Calculated properties

Hf2Co2Si (Cmmm, no. 65); r2SCAN + spin-orbit coupling; Co orbital moment for magnetization along the c axis: 0.042 μ_B; Co orbital moment for magnetization along the a axis: 0.050 μ_B